Computed values

harmonic phonons in HSE06 (with PBEsol+U's Born charges) run on strontium calcium vanadium oxide (SrCaV₄O₈) (C2, monoclinic), element: Sr finished: minimum Γ-point optical mode frequency with the HSE06 hybrid functional (imaginary modes negative) = 118 1/cm, highest zone-centre mode wavenumber from HSE06 neglecting LO/TO splitting = 691 1/cm, HSE06 frequency of the lowest cell-doubling zone-boundary mode (imaginary modes shown as negative) = 63 1/cm, largest imaginary phonon frequency (HSE06, given as negative, 0 if none) = 0 1/cm, highest phonon wavenumber from the HSE06 hybrid functional = 723 1/cm, average vibrational frequency calculated with the HSE06 hybrid functional = 360 1/cm
harmonic phonons in HSE06 (as a correction to r²SCAN's, with PBEsol+U's Born charges) run on gallium chromium oxide (GaCrO₃) (C2/m, monoclinic), element: Ga finished: minimum Γ-point optical mode frequency with the HSE06 hybrid functional (imaginary modes negative) = 109 1/cm, highest zone-centre mode wavenumber from HSE06 neglecting LO/TO splitting = 764 1/cm, HSE06 frequency of the lowest cell-doubling zone-boundary mode (imaginary modes shown as negative) = 86 1/cm, largest imaginary phonon frequency (HSE06, given as negative, 0 if none) = 0 1/cm, highest phonon wavenumber from the HSE06 hybrid functional = 812 1/cm, average vibrational frequency calculated with the HSE06 hybrid functional = 418 1/cm